Calculated properties

Calculations on AgAl2AuCu2Mn2 (space group P-4m2, No. 115) with AM05 (remark: doubtful: it includes the strain energy of another functional's geometry) yield an alloy formation enthalpy from the F-43m parent compounds MnAuCuAl and MnAgCuAl of 1.619 meV/atom.